When La3RuBi (P6_3/mmc) is calculated with r²SCAN+rVV10, the magnitude of the Ru quadrupole coupling constant is 147 MHz, the highest zero-field quadrupole resonance frequency of the Ru nuclei is 44.1 MHz, the Bi-site Vzz is -8.01 ×10²¹ V/m², the EFG asymmetry (Bi) is 0.00, the magnitude of the Bi quadrupole coupling constant is 81.8 MHz and the highest zero-field quadrupole resonance frequency of the Bi nuclei is 13.6 MHz.
We ran DFT (r2SCAN) on SrRh2Sb (R-3m) and found that its DOS(EF) (with SOC) is 0.51 per eV per atom.
When Sc2RuGa3 (P6_3/mmc) is calculated with DFT (r2SCAN), the inverse volume compressibility is 118 GPa.
We ran HSE06+SOC on holes in calcium magnesium nitride (P-3m1) and found that its thermopower at 300 K for a doping level of 1e+18 cm⁻³ is 547 μV/K, its thermopower at 300 K for a doping level of 1e+19 cm⁻³ is 353 μV/K, its thermopower at 300 K for a doping level of 1e+20 cm⁻³ is 191 μV/K and its thermopower at 300 K for a doping level of 1e+21 cm⁻³ is 99 μV/K.